We ran r²SCAN on K₂ZnSi₂O₆ (C222₁, no. 20) and found that its maximum thickness-shear electromechanical coupling coefficient k² is 1.8 %, its thin-film piezo coefficient e31f (max.) is 0.24 C/m2 and its max. energy harvesting FoM is 0.89 GPa.
When ordered Mg₀.₇₅Hg₀.₂₅Se (P4̄3m, no. 215) is calculated with r²SCAN+rVV10 and r²SCAN, the maximum thickness-shear electromechanical coupling coefficient k² is 3.7 %, the thin-film piezo coefficient e31f (max.) is 0.29 C/m2 and the max. energy harvesting FoM is 1.0 GPa.
When Nb₂RuPtSn₂ (I4̄2d, no. 122) is calculated with r²SCAN, the maximum thickness-shear electromechanical coupling coefficient k² is 5.4 %, the thin-film piezo coefficient e31f (max.) is 1.34 C/m2 and the max. energy harvesting FoM is 6.0 GPa.
We ran r²SCAN+rVV10 and r²SCAN on Cu2MgSnTe4 (I-42m) and found that its maximum thickness-shear electromechanical coupling coefficient k² is 0.1 %, its thin-film piezo coefficient e31f (max.) is 0.07 C/m2 and its max. energy harvesting FoM is 0 GPa.
When ordered Mg₀.₂Zn₀.₈Te (P3m1, no. 156) is calculated with r²SCAN+rVV10 and r²SCAN, the maximum thickness-shear electromechanical coupling coefficient k² is 0.2 %, the thin-film piezo coefficient e31f (max.) is 0.07 C/m2 and the max. energy harvesting FoM is 0.06 GPa.
We ran r²SCAN on LaBiV₂O₈ (I4̄m2, no. 119) and found that its maximum thickness-shear electromechanical coupling coefficient k² is 5.9 %, its thin-film piezo coefficient e31f (max.) is 1.62 C/m2 and its max. energy harvesting FoM is 5.4 GPa.
When cesium triborate (P2₁2₁2₁, no. 19) is calculated with r²SCAN, the maximum thickness-shear electromechanical coupling coefficient k² is 0.9 %, the thin-film piezo coefficient e31f (max.) is 0.13 C/m2 and the max. energy harvesting FoM is 0.29 GPa.
When Sr2MgAs2 (Cmc21) is calculated with r²SCAN+rVV10 and r²SCAN, the maximum thickness-shear electromechanical coupling coefficient k² is 5.9 %, the thin-film piezo coefficient e31f (max.) is 0.60 C/m2 and the max. energy harvesting FoM is 2.9 GPa.
When SbBO₃ (Cc, no. 9) is calculated with r²SCAN+rVV10 and r²SCAN, the maximum thickness-shear electromechanical coupling coefficient k² is 26.3 %, the thin-film piezo coefficient e31f (max.) is 0.70 C/m2 and the max. energy harvesting FoM is 5.0 GPa.
We ran r²SCAN on BeSnAsP (Cc, no. 9) and found that its maximum thickness-shear electromechanical coupling coefficient k² is 0.1 %, its thin-film piezo coefficient e31f (max.) is 0.09 C/m2 and its max. energy harvesting FoM is 0.1 GPa.
When 21H-SiC (P3m1) is calculated with r²SCAN, the maximum thickness-shear electromechanical coupling coefficient k² is 0.0 %, the thin-film piezo coefficient e31f (max.) is 0.02 C/m2 and the max. energy harvesting FoM is 0.01 GPa.
We ran r²SCAN+rVV10 and r²SCAN on AgAuAl₂Te₄ (I4̄, no. 82) and found that its maximum thickness-shear electromechanical coupling coefficient k² is 1.3 %, its thin-film piezo coefficient e31f (max.) is 0.19 C/m2 and its max. energy harvesting FoM is 0.37 GPa.
When cobalt phosphosulfide (Pca2₁, no. 29) is calculated with r²SCAN, the maximum thickness-shear electromechanical coupling coefficient k² is 0.0 %, the thin-film piezo coefficient e31f (max.) is 0.19 C/m2 and the max. energy harvesting FoM is 0.19 GPa.
When Gd₁₁Y₅O₂₄ (C2, no. 5) is calculated with r²SCAN and HSE06, the maximum thickness-shear electromechanical coupling coefficient k² is 0.0 %, the thin-film piezo coefficient e31f (max.) is 0.01 C/m2 and the max. energy harvesting FoM is 0 GPa.
We ran r²SCAN+U and HSE06 on SnMoO₄ (I4₁md, no. 109) and found that its maximum thickness-shear electromechanical coupling coefficient k² is 1.5 %, its thin-film piezo coefficient e31f (max.) is 0.65 C/m2 and its max. energy harvesting FoM is 2.6 GPa.
We ran r²SCAN on MgZnGeO₄ (P4₁22, no. 91) and found that its maximum thickness-shear electromechanical coupling coefficient k² is 0.0 %, its thin-film piezo coefficient e31f (max.) is 0.03 C/m2 and its max. energy harvesting FoM is 0.01 GPa.
We ran r²SCAN on Zr₂FePtBi₂ (I4̄2d, no. 122) and found that its maximum thickness-shear electromechanical coupling coefficient k² is 7.9 %, its thin-film piezo coefficient e31f (max.) is 1.72 C/m2 and its max. energy harvesting FoM is 9.8 GPa.
When LaYV2O8 (I-4m2) is calculated with r²SCAN, the maximum thickness-shear electromechanical coupling coefficient k² is 0.1 %, the thin-film piezo coefficient e31f (max.) is 0.10 C/m2 and the max. energy harvesting FoM is 0.1 GPa.
When barium indate (Ima2, no. 46) is calculated with r²SCAN, the maximum thickness-shear electromechanical coupling coefficient k² is 3.2 %, the thin-film piezo coefficient e31f (max.) is 0.73 C/m2 and the max. energy harvesting FoM is 3.6 GPa.
We ran r²SCAN+rVV10 and r²SCAN on ordered CdTe₀.₂₅Se₀.₂₅S₀.₅ (I4̄2m, no. 121) and found that its maximum thickness-shear electromechanical coupling coefficient k² is 2.7 %, its thin-film piezo coefficient e31f (max.) is 0.26 C/m2 and its max. energy harvesting FoM is 0.8 GPa.
We ran r²SCAN and PBEsol+U on CrTiVSe₄ (Cm, no. 8) and found that its maximum thickness-shear electromechanical coupling coefficient k² is 0.4 %, its thin-film piezo coefficient e31f (max.) is 0.29 C/m2 and its max. energy harvesting FoM is 0.61 GPa.
When Ag₂MgGeS₄ (Pmn2₁, no. 31) is calculated with r²SCAN, the maximum thickness-shear electromechanical coupling coefficient k² is 4.7 %, the thin-film piezo coefficient e31f (max.) is 0.40 C/m2 and the max. energy harvesting FoM is 2.2 GPa.
When Ba2Sr2BiSbO (I4mm) is calculated with r²SCAN+rVV10 and r²SCAN, the maximum thickness-shear electromechanical coupling coefficient k² is 3.0 %, the thin-film piezo coefficient e31f (max.) is 0.36 C/m2 and the max. energy harvesting FoM is 0.46 GPa.